Simulation summary

- orthorhombic W2MnB2 (Immm, orthorhombic): r²SCAN magnetic moment per atom 0.41 μB/atom
- orthorhombic WMoIrPt (Pmmm, orthorhombic): PBEsol+SOC electronic density of states near the Fermi level (within about 0.2 eV) 0.608 states/eV per atom
- Fe4IrGa (P4/mmm): r²SCAN nearest-neighbour spacing d(Fe–Fe) 2.51 Å, dNN(Fe–Ga) 2.52 Å, dNN(Fe–Ir) 2.60 Å
- hexagonal La2I3Cl3 (P-6, hexagonal): r2SCAN+rVV10 splitting of the top two valence bands 0.00 eV
- hexagonal Sr(SH)Br (P6_3mc, hexagonal): r2SCAN+rVV10 hull distance 38 meV per atom, cohesive energy per atom 3.77 eV per atom, crystallographic density Dx 3.22 g cm⁻³
- orthorhombic Rb2PbO3 (Cmc2_1, orthorhombic), electron carriers: HSE06 + spin-orbit coupling Seebeck coefficient at 600 K and a carrier concentration of 1e+18 cm⁻³ -491 uV/K, Seebeck coefficient at 600 K and a carrier concentration of 1e+19 cm⁻³ -296 uV/K, Seebeck coefficient at 600 K and a carrier concentration of 1e+20 cm⁻³ -124 uV/K
- trigonal HgGe3Si4As2 (P-3m1, trigonal): r2SCAN+rVV10 crystallographic density Dx 4.88 g cm⁻³, energy relative to competing phases 59 meV per atom, cohesive energy per atom 3.82 eV per atom
- Mg2HgZn2Se5 (I-4m2): r2SCAN+D4 calculated E_gap 1.40 eV
- orthorhombic LaAsTe (Pnma, orthorhombic), p-type conduction: r2SCAN + spin-orbit coupling (remark: The undoped crystal's own electrons and holes change the coefficient by 10 μV/K or more up to 10¹⁸ per cm³ at 300 K, up to 10¹⁹ at 600 K and up to 10²⁰ at 900 K, and the second set's often at heavier doping and lower temperature too. Those values hang on the gap, and on giving electrons and holes the same relaxation time. r2SCAN usually makes a gap too narrow. HSE06 gives these bands a gap of 0.39 eV) Seebeck coefficient at 600 K and a carrier concentration of 1e+18 cm⁻³ 8 uV/K, Seebeck coefficient at 600 K and a carrier concentration of 1e+19 cm⁻³ 193 uV/K, Seebeck coefficient at 600 K and a carrier concentration of 1e+20 cm⁻³ 194 uV/K, Seebeck coefficient at 600 K and a carrier concentration of 1e+21 cm⁻³ 51 uV/K
- TaV5C4 (C2/m), (001) surface: r²SCAN work function φ 3.40 eV
- tetragonal ScTaPd6 (P4/mmm, tetragonal): r²SCAN resistivity × MFP, worst axis 64.2 ×10⁻¹⁶ Ω m²
- tetragonal LaRuGe (P4/nmm, tetragonal): r²SCAN electronic density of states near the Fermi level (within about 0.2 eV) 0.768 states/eV per atom, Drude plasma energy ħω_p averaged over directions 3.243 eV, ħω_p,ab 3.071 eV, bare c-axis plasma frequency ωp,c 3.563 eV, direction-averaged resistivity scaling figure of merit (ρ0λ) 15.80 10⁻¹⁶ Ω m², ρ0λ within the basal plane 17.41 10⁻¹⁶ Ω m²
- Rb2UBr6 (P21/c): r2SCAN+U (remark: the magnetic order is undecided) highest magnetic moment on any atom 1.96 Bohr magnetons, saturation magnetization 0.07 T, energy by which FM order is favored over the best competing order 0.0 meV per magnetic atom
- anatase TiO2 (I4_1/amd, tetragonal), V_O-H_i: HSE binding energy of the complex for V_O⁺² + H_i⁺¹ → (V_O-H_i)⁺³ (positive = bound) -0.16 eV
- monoclinic Ge2SiH2SeCl2 (P2_1/c, monoclinic): r2SCAN+rVV10 E_form -0.48 eV per atom
- triclinic AgP15 (P-1, triclinic): the study of doping limits (r2SCAN+rVV10, against HSE06's band edges) p-type doping limit relative to the valence band maximum 0.31 eV, depth of the n-type pinning level below the bottom of the conduction band 0.36 eV